* orthorhombic AlBa2CaSn2 in Ibam, orthorhombic: DFT (r2SCAN) mean Bader atomic volume of barium 34.1 Å³, mean Bader atomic volume of calcium 16.1 Å³, mean Bader atomic volume of aluminum 21.4 Å³, mean Bader atomic volume of tin 52.3 Å³
* rhombohedral CeRb3Sc3Se8 in R-3m, rhombohedral: r²SCAN+rVV10 mean Bader atomic volume of rubidium 28.3 Å³, mean Bader atomic volume of cerium 19.2 Å³, mean Bader atomic volume of scandium 10.9 Å³, mean Bader atomic volume of selenium 36.7 Å³
* monoclinic Ir4Y3Zr7 in C2/m, monoclinic: DFT (r2SCAN) mean Bader atomic volume of yttrium 17.0 Å³, mean Bader atomic volume of zirconium 18.2 Å³, mean Bader atomic volume of iridium 34.0 Å³
* C16H15AgN4O3S in P-1: r²SCAN+rVV10 mean Bader atomic volume of silver 21.2 Å³, mean Bader atomic volume of carbon 10.9 Å³, mean Bader atomic volume of oxygen 16.9 Å³, mean Bader atomic volume of nitrogen 11.1 Å³, mean Bader atomic volume of hydrogen 6.5 Å³, mean Bader atomic volume of sulfur 5.1 Å³
* orthorhombic Al9Pt4Y11 in Cmmm, orthorhombic: DFT (r2SCAN) mean Bader atomic volume of yttrium 16.7 Å³, mean Bader atomic volume of platinum 29.6 Å³, mean Bader atomic volume of aluminum 26.8 Å³
* tetragonal AgCuIn2Te4 in I-42m, tetragonal: r²SCAN+rVV10 mean Bader atomic volume of silver 25.2 Å³, mean Bader atomic volume of copper 17.1 Å³, mean Bader atomic volume of indium 24.8 Å³, mean Bader atomic volume of tellurium 40.1 Å³
* tetragonal In8Mg2Ni in P4/mmm, tetragonal: DFT (r2SCAN) mean Bader atomic volume of magnesium 8.2 Å³, mean Bader atomic volume of nickel 16.0 Å³, mean Bader atomic volume of indium 27.3 Å³
* monoclinic BiMgO5V in P21/c, monoclinic: DFT (r2SCAN) mean Bader atomic volume of bismuth 20.1 Å³, mean Bader atomic volume of magnesium 4.8 Å³, mean Bader atomic volume of vanadium 7.5 Å³, mean Bader atomic volume of oxygen 15.8 Å³
* orthorhombic Pd14PtSe in Amm2, orthorhombic: DFT (r2SCAN) mean Bader atomic volume of palladium 15.0 Å³, mean Bader atomic volume of platinum 17.1 Å³, mean Bader atomic volume of selenium 15.6 Å³
* orthorhombic F2IO2Rb in Pca21, orthorhombic: DFT (r2SCAN) mean Bader atomic volume of rubidium 26.5 Å³, mean Bader atomic volume of iodine 15.9 Å³, mean Bader atomic volume of oxygen 18.4 Å³, mean Bader atomic volume of fluorine 17.0 Å³
* tetragonal FGdSe in P4/nmm, tetragonal: DFT (r2SCAN) mean Bader atomic volume of gadolinium 15.5 Å³, mean Bader atomic volume of selenium 27.6 Å³, mean Bader atomic volume of fluorine 11.9 Å³
* rhombohedral AuBi2Sr4 in R-3m, rhombohedral: r²SCAN+rVV10 mean Bader atomic volume of strontium 22.7 Å³, mean Bader atomic volume of gold 37.8 Å³, mean Bader atomic volume of bismuth 60.4 Å³
* tetragonal Be2CuPd3 in P4/mmm, tetragonal: DFT (r2SCAN) mean Bader atomic volume of palladium 18.3 Å³, mean Bader atomic volume of copper 11.3 Å³, mean Bader atomic volume of beryllium 2.4 Å³
* tetragonal Co2NiW in P4/mmm, tetragonal: DFT (r2SCAN) mean Bader atomic volume of tungsten 13.5 Å³, mean Bader atomic volume of cobalt 10.8 Å³, mean Bader atomic volume of nickel 10.9 Å³
* monoclinic Cl7Rb3U in Cm, monoclinic: r²SCAN+U mean Bader atomic volume of rubidium 28.8 Å³, mean Bader atomic volume of uranium 18.8 Å³, mean Bader atomic volume of chlorine 34.6 Å³
* Zr3Co2RhGa3 in P-62m: DFT (r2SCAN) mean Bader atomic volume of zirconium 14.0 Å³, mean Bader atomic volume of cobalt 17.3 Å³, mean Bader atomic volume of rhodium 19.2 Å³, mean Bader atomic volume of gallium 16.1 Å³
* orthorhombic As2CoNi3 in Ibam, orthorhombic: DFT (r2SCAN) mean Bader atomic volume of cobalt 10.0 Å³, mean Bader atomic volume of nickel 11.0 Å³, mean Bader atomic volume of arsenic 15.3 Å³
* monoclinic Al2CrInS6 in C2/c, monoclinic: DFT (r2SCAN) mean Bader atomic volume of indium 14.9 Å³, mean Bader atomic volume of aluminum 5.3 Å³, mean Bader atomic volume of chromium 10.1 Å³, mean Bader atomic volume of sulfur 27.7 Å³
* hexagonal EuHPZn in P63mc, hexagonal: DFT (r2SCAN) mean Bader atomic volume of europium 19.8 Å³, mean Bader atomic volume of zinc 14.8 Å³, mean Bader atomic volume of phosphorus 26.7 Å³, mean Bader atomic volume of hydrogen 8.6 Å³
* orthorhombic Rb2Se5 in P212121, orthorhombic: r²SCAN+rVV10 mean Bader atomic volume of rubidium 27.6 Å³, mean Bader atomic volume of selenium 32.8 Å³
* monoclinic Co2Fe8Ga in C2/m, monoclinic: DFT (r2SCAN) mean Bader atomic volume of iron 11.6 Å³, mean Bader atomic volume of cobalt 11.8 Å³, mean Bader atomic volume of gallium 13.3 Å³
* monoclinic La2O13P4 in C2/c, monoclinic: DFT (r2SCAN) mean Bader atomic volume of lanthanum 18.8 Å³, mean Bader atomic volume of phosphorus 2.8 Å³, mean Bader atomic volume of oxygen 16.2 Å³
* cubic Cu4GeMg in F-43m, cubic: DFT (r2SCAN) mean Bader atomic volume of magnesium 5.7 Å³, mean Bader atomic volume of copper 13.8 Å³, mean Bader atomic volume of germanium 20.0 Å³
* BaSrCa2Te4 in P2/m: r²SCAN+rVV10 mean Bader atomic volume of barium 28.1 Å³, mean Bader atomic volume of strontium 21.0 Å³, mean Bader atomic volume of calcium 15.2 Å³, mean Bader atomic volume of tellurium 51.9 Å³